DFT results

We ran r2SCAN+D3(BJ) on SiCl3 (R-3) (under 8 GPa) and found that its lowest ω_opt(Γ) (< 0 if imaginary) is 70.18 cm⁻¹.